{"compound": "hexagonal ThNi2(0001)/hexagonal MoTe2(0001) stack", "method": "r2SCAN+rVV10", "remark": "this method failed a lab check: work of separation", "work of separation [J/m²]": 1.26}
{"compound": "tetragonal VPd6Tl", "space_group": "P4/mmm", "method": "r²SCAN", "plasma frequency [eV]": 3.20, "rms Fermi velocity [×10⁵ m/s]": 3.17, "resistivity times mean free path [×10⁻¹⁶ Ω m²]": 18.2, "lowest plasma frequency [eV]": 1.71, "highest plasma frequency [eV]": 3.72, "resistivity times mean free path along best axis [×10⁻¹⁶ Ω m²]": 14.0}
{"compound": "orthorhombic Ni5Ir", "space_group": "Cmmm", "method": "r²SCAN", "sizes of spin moments (with spin-orbit coupling, Ni) [μB]": 0.86, "sizes of spin moments (with spin-orbit coupling, Ir) [μB]": 0.74, "net spin moment (with spin-orbit coupling) [μB per formula unit]": 4.72}
{"compound": "AgCrO2F2", "space_group": "P21/m", "method": "r2SCAN+U", "Curie Weiss temperature [K]": -24}
{"compound": "triclinic PdC10N2H10Cl2", "space_group": "P-1", "method": "r2SCAN + SOC", "valence spin splitting [meV]": 0.00, "valence spin splitting coefficient α [eV Å]": 0.00, "conduction spin splitting [meV]": 0.00, "conduction spin splitting coefficient α [eV Å]": 0.00}
{"compound": "BiI3 on PtSeTe", "method": "r2SCAN+rVV10 with HSE06 band edges", "electron barrier from the lower sheet into the upper [eV]": -0.911}
{"compound": "Ac3ScRh2O9", "space_group": "P-3m1", "method": "r²SCAN", "volume [Å³ per atom]": 13}
{"compound": "monoclinic TaSe2 (tantalum(IV) selenide)", "space_group": "Pm", "method": "r2SCAN+rVV10", "electrons per atom (filled shells, Ta 5d)": 3.9, "electrons per atom (filled shells, Se 4p)": 4.3, "band centre from the valence band top (filled shells, Se 4p) [eV]": -2.99}
{"compound": "O3-NaRhO2", "space_group": "R-3m", "method": "r2SCAN + SOC", "remark": "The undoped crystal's own electrons and holes change the coefficient by 10 μV/K or more up to 10¹⁸ per cm³ at 900 K, and the second set's often at heavier doping and lower temperature too. Those values hang on the gap, and on giving electrons and holes the same relaxation time. r2SCAN usually makes a gap too narrow. HSE06 gives these bands a gap of 3.22 eV; The holes are so heavy that they may hop rather than move in bands, which the calculation assumes", "undoped Seebeck coefficient (a, 900 K) [μV/K]": -675, "undoped Seebeck coefficient (c, 900 K) [μV/K]": -980}
{"compound": "monoclinic Hf2ZrNi4P4", "space_group": "Pm", "method": "HSE06", "computed band gap [eV]": 0.0}
{"compound": "tetragonal Nb4N5", "space_group": "I4/m", "method": "r²SCAN", "states at the Fermi level per eV per atom of its element (Nb 4d)": 0.33, "states at the Fermi level per eV per atom of its element (N 2p)": 0.084}
{"compound": "trigonal Tm2B31C4", "space_group": "P-3m1", "system": "(0001) face", "method": "r²SCAN", "work function [eV]": 4.2}
{"compound": "V10Fe", "space_group": "C2/m", "method": "r2SCAN + SOC", "spin magnetisation [T]": 0.13}
{"compound": "Tl2MnVF6", "space_group": "Fm-3m", "method": "r2SCAN+U", "energy above hull [meV/atom]": 2, "density [g/cm³]": 6.96, "formation energy with spin-orbit coupling [eV/atom]": -2.553}
{"compound": "orthorhombic NbVCo", "space_group": "Imma", "method": "r²SCAN", "interband ε2 (3 eV)": 22, "interband ε2 (5 eV)": 13}
{"compound": "ZrNbAlC", "space_group": "P63mc", "method": "SevenNet-0 (machine-learned potential)", "bulk modulus [GPa]": 131}